DFT results

Formula	Symmetry	Method	Result
La3IrSn2	Pnma	r2SCAN meta-GGA	calculated band gap 0.00 eV
MnIrZn2	Fm-3m	r²SCAN+SOC	magnetic anisotropy constant -6.67 MJ/m³; magnetic anisotropy energy -2.3 meV per magnetic atom